When Nd3NiAlS7 (P63) (at 300 K) is calculated with r²SCAN, the lattice thermal conductivity (a) is 1.4 W/(m K), the lattice thermal conductivity (b) is 1.4 W/(m K) and the lattice thermal conductivity (c) is 2.4 W/(m K).

When n-type carriers in barium dysprosium palladium oxide (BaDy2PdO5) (P4/mbm, no. 127) is calculated with HSE, the Seebeck coefficient at 900 K (doping 1e+18 per cm³) is -809 μV/K, the Seebeck coefficient at 900 K (doping 1e+19 per cm³) is -610 μV/K, the Seebeck coefficient at 900 K (doping 1e+20 per cm³) is -412 μV/K and the Seebeck coefficient at 900 K (doping 1e+21 per cm³) is -212 μV/K.

When lithium bismuth scandium sulfide (Li4BiSc3S8) (R-3m, no. 166) is calculated with r²SCAN, the hole mass (in the ab plane) is 0.68 m_e and the hole mass (along c) is 1.6 m_e.

When Zr3GeO8 (I-42m) is calculated with GGA-PBEsol (remark: without LO-TO splitting), the top optical phonon is 736 cm⁻¹.

When BiCuP2Se6 (R-3, no. 148) is calculated with AMSET (on r2SCAN's bands), the mobility of electrons in the cell is 73.3 cm²/(V s) and the mobility of holes in the cell is 4.7 cm²/(V s).

We ran r2SCAN shifted to the HSE06 gap on K2NaV5O14·5H2O (P-1, no. 2) and found that its refractive index at long wavelengths is 1.93, its electronic permittivity is 3.71, its refractive index at 589 nm is 2.00, its birefringence at long wavelengths is 0.031, its birefringence at 589 nm is 0.038 and its Abbe number is 17.

We ran HSE on LaYTeS (R3m, no. 160) and found that its calculated band gap with spin-orbit coupling is 0.00 eV.

We ran EAM (force field) on the Ti-Co-Pt-Al compound TiCoPtAl (Pmma, no. 51) and found that its bulk modulus is 165 GPa.

We ran r²SCAN on calcium gallium germanide (Ca2Ga5Ge) (Cmcm, no. 63) and found that its energy of formation is -0.46 eV per atom.

We ran MS2 on Ti4Bi3Sb (R3) (remark: doubtful: it includes the strain energy of another functional's geometry) and found that its energy of formation is -0.31 eV per atom.

We ran r²SCAN on Zr2CoPd (C2/m) and found that its elastic constant (C46) is -25.9 GPa.

We ran MACE-MPA-0 (machine-learned potential) on the Rh-Ni compound Rh5Ni (P4/mmm, no. 123) and found that its elastic constant C44 is 163.8 GPa, its Poisson's ratio (Hill average) is 0.291, its longitudinal speed of sound in a polycrystal is 6.186 km/s, its transverse speed of sound in a polycrystal is 3.358 km/s and its elastic Debye temperature is 466.0 K.

When amorphous Mo59Ta29Ni12 is calculated with r²SCAN (remark: a learned potential made the glass), the density is 11.979 g/cm³, the mean coordination is 12.78, the mean bond length is 2.876 Å and the formation energy is 0.182 eV/atom.

When cubic strontium titanate is calculated with B3LYP, the highest phonon at Γ with LO-TO splitting is 759 cm⁻¹.

When Zr5SbAs2 (I4/mcm, no. 140) is calculated with r²SCAN (remark: metallic, and in good metals electrons carry most of the heat), the bulk over shear modulus is 1.66, the longitudinal sound speed is 5.67 km/s, the transverse sound speed is 3.28 km/s, the mean sound speed is 3.64 km/s, the Debye temperature is 397 K and the minimum lattice thermal conductivity is 0.91 W/(m K).

We ran r²SCAN on Ca2PdPt2 (Immm) and found that its plasma frequency is 3.50 eV, its rms Fermi velocity is 5.12 ×10⁵ m/s, its resistivity times mean free path is 22.7 ×10⁻¹⁶ Ω m², its lowest plasma frequency is 2.83 eV, its highest plasma frequency is 3.81 eV and its resistivity times mean free path along best axis is 17.3 ×10⁻¹⁶ Ω m².

When cesium iron oxide (CsFeO2) (C2/c, no. 15) is calculated with r2SCAN+U, the net moment per magnetic atom with spins free to turn is 0.00 μB.

When a neutral Sr vacancy in SrMnSbF (P4/nmm) (Sr-rich) is calculated with r²SCAN, the defect formation energy is 4.54 eV.

When CdI2-type titanium dichloride is calculated with revPBE (remark: in its own antiferromagnetic order), the net moment is 0.00 μB per atom.

When L12 Ag3In (-0.5% strain applied along the [111] axis) is calculated with HSE, the calculated band gap is 0.00 eV.

When SrAu3Ga4 (P4/mmm) is calculated with r²SCAN, the colour CIELAB (L*) is 87, the colour CIELAB (a*) is 0.00, the colour CIELAB (b*) is 6 and the colour CIELAB (C*) is 6.

We ran GGA-PBEsol on the Yb-Mn-In compound YbMnIn5 (P4/mmm, no. 123) and found that its volume is 22.5 Å³ per atom.

When tin bismuth arsenide (Sn4BiAs2) (P1, no. 1) is calculated with GGA-PBEsol, the density is 6.617 g/cm³, the mean distance to the nearest neighbour is 2.750 Å, the lattice constant a is 7.120 Å, the lattice constant b is 7.293 Å, the lattice constant c is 8.426 Å and the mean distance from the Bi site to its 4 nearest neighbours is 3.101 Å.

We ran r2SCAN with spin–orbit coupling on rubidium potassium silver phosphide (Rb3KAg2P2) (Pm, no. 6) and found that its valence spin splitting is 0.00 meV, its conduction spin splitting is 0.00 meV and its conduction spin splitting coefficient α is 0.07 eV Å.

When the Tb-Ni-Al compound TbNiAl (P-62m, no. 189) is calculated with r²SCAN, the plasma energy (a) is 2.9 eV and the plasma energy (c) is 4.8 eV.

We ran r²SCAN on the Mg-Au compound Mg5Au6 (Immm, no. 71) and found that its width of hyperbolic range is 0.00 eV and its mean interband ε2 from 800 to 2500 nm is 45.

We ran r2SCAN+rVV10 on Ba2Ca2BiAsO (I4mm, no. 107) and found that its electron mass (in the ab plane) is 0.16 m_e and its electron mass (along c) is 1.3 m_e.

We ran r²SCAN on barium calcium palladium silicide (BaCaPdSi3) (Fmmm, no. 69) and found that its reflectance (450 nm) is 36 %, its reflectance (550 nm) is 35 %, its reflectance (633 nm) is 38 % and its reflectance (650 nm) is 39 %.

When 1T-NbS2 (P-3m1) is calculated with rVV10, the density of states within about 0.4 eV of the Fermi level is 0.567 states/eV per atom.

When the Pd-Ag-Zn compound PdAgZn14 (P4/mmm, no. 123) is calculated with r²SCAN, the states at the Fermi level per eV per atom of its element (Pd 4d) is 0.19, the states at the Fermi level per eV per atom of its element (Ag 4d) is 0.066 and the states at the Fermi level per eV per atom of its element (Zn 3d) is 0.008.

We ran AM05 on Hf2Co2Au (P4/mbm) and found that its volume is 15.2 Å³ per atom.

We ran r²SCAN on Sr3Pd2Ga4 (C2/m) and found that its mean Bader charge (Sr) is 1.38 e, its mean Bader charge (Pd) is -1.13 e and its mean Bader charge (Ga) is -0.48 e.